First-principles data

Compound; Symmetry; Functional; Volume of the conventional unit cell (9 atoms) [Å³]
Mg3PtZn3Ge2; P-62m; DFT (PBEsol); 153.3